Computed values

At the r²SCAN level, ordered Sr$_{0.5}$Ca$_{0.5}$O (P4/mmm) shows a cell volume per atom of 15.6 Å³ per atom. According to r²SCAN+rVV10, V$_2$AlAs$_3$ (P2$_1$) has a cell volume per atom of 18.5 Å³ per atom. According to WC, Zn$_3$Ge (Pm$\bar{3}$m) has a cell volume per atom of 15.4 Å³ per atom. According to SOGGA, AgCd$_2$InSe$_4$ (Cm) has a cell volume per atom of 27.5 Å³ per atom. According to HSE, Sc$_2$OsPd (P4/mmm) has a cell volume per atom of 17.1 Å³ per atom. According to r²SCAN, NaLaIn4I8 (I-4) has a cell volume per atom of 39.8 Å³ per atom. At the r²SCAN+rVV10 level, Ti$_2$ReHg (Fm$\bar{3}$m) shows a cell volume per atom of 16.3 Å³ per atom. According to r²SCAN, Sc$_2$Se$_5$O$_{13}$ (P$\bar{1}$) has a cell volume per atom of 13.8 Å³ per atom.